Simulation summary

[r2SCAN] KY2NbO6 (C2/m): distance to the next valence band = 0.09 eV
[r2SCAN+rVV10] Sm2Te3 (Pnma): distance to the next valence band = 0.24 eV
[r2SCAN] Ca(BH4)2 (P42/m): distance to the next valence band = 0.43 eV
[r2SCAN+rVV10] Tl2SeI2Br4 (I4/m): distance to the next valence band = 0.00 eV
[r2SCAN+rVV10] ordered W0.5Mo0.5Se0.5S1.5 (P3m1): distance to the next valence band = 0.10 eV
[r2SCAN+rVV10] CsErNb6Br18 (P-31c): distance to the next valence band = 0.06 eV
[r2SCAN+rVV10] Rb2LiGaBi2 (Ibam): distance to the next valence band = 0.11 eV
[r2SCAN] BaSn2O3 (Pnna): distance to the next valence band = 0.49 eV
[r2SCAN] Cu2ZnSiTeSe3 (Cm): distance to the next valence band = 0.04 eV
[r2SCAN+rVV10] C10H16Cl6 (C2/c): distance to the next valence band = 0.00 eV
[r2SCAN+rVV10] C10H13BrN2O4 (P2_1): distance to the next valence band = 0.09 eV
[r2SCAN+rVV10] Ta3TeI4Cl3 (P3m1): distance to the next valence band = 0.00 eV
[r2SCAN] ordered Na1.5Li0.5TiO3 (C2/m): distance to the next valence band = 0.00 eV
[r2SCAN] SrLa2PtO6 (P2_1/c): distance to the next valence band = 0.00 eV
[r2SCAN] Na4ScSbO6 (C2): distance to the next valence band = 0.11 eV
[r2SCAN+rVV10] PbSb2Te4 (R-3m): distance to the next valence band = 0.69 eV
[r2SCAN+rVV10] Cs2CeIn2As4 (C2/m): distance to the next valence band = 0.03 eV
[r2SCAN] Cu3Ga3SiSe8 (P-4): distance to the next valence band = 0.00 eV
[r2SCAN+rVV10] RuC4O4I2 (C2/c): distance to the next valence band = 0.00 eV
[r2SCAN] Ca3BiO3Cl3 (Pnma): distance to the next valence band = 0.00 eV
[r2SCAN+rVV10] Li2BeBr4 (I-42m): distance to the next valence band = 0.20 eV
[r2SCAN+rVV10] Tl2PtBrCl5 (I4mm): distance to the next valence band = 0.00 eV
[r2SCAN+rVV10] RbKGeSe3 (P-1): distance to the next valence band = 0.00 eV
[r2SCAN+rVV10] FrNa2Bi (Pmmn): distance to the next valence band = 0.05 eV
[r2SCAN+rVV10] C15H10ClNO (P-1): distance to the next valence band = 0.07 eV
[r2SCAN] β-Sm(BH4)3: distance to the next valence band = 0.00 eV
[r2SCAN] MgZn2CrN4 (Pmn2_1): distance to the next valence band = 0.44 eV
[r2SCAN] CsV3O6(SeO3)2 (P6_3): distance to the next valence band = 0.00 eV
[r2SCAN+rVV10] Rb2Pb3Br8 (C2/m): distance to the next valence band = 0.01 eV
[r2SCAN+rVV10] KSrSb (P4/nmm): distance to the next valence band = 0.00 eV
[r2SCAN] Rb3Nd2YO6 (C2/m): distance to the next valence band = 0.00 eV
[r2SCAN] Li2ClF (P4/nmm): distance to the next valence band = 0.00 eV